DFT (r2SCAN) gives Ba2ThF8 (I4/mmm) a dNN(Th–F) of 2.34 Å and a dNN(Ba–F) of 2.68 Å.